First-principles data

compound, space group, functional, remark, result
NaLiHgTe2, I-4m2, PET-MAD-S 1.6 (machine-learned potential), doubtful: the cell is unstable against strain in DFT, c11 51.89 GPa; c12 6.21 GPa; c13 12.35 GPa; c33 53.34 GPa; c44 -11.37 GPa
rhombohedral TlHCl₂, R3̄m, PET-MAD-S 1.6 (machine-learned potential), -, c11 16.86 GPa; c12 13.29 GPa; c13 13.91 GPa; c33 21.08 GPa; c44 -0.13 GPa
cubic intermetallic Pd₃Sn, Fm3̄m, SevenNet-l3i5 (machine-learned potential), doubtful: the cell is unstable against strain in DFT, c11 128.3 GPa; c12 157.4 GPa; c44 55.44 GPa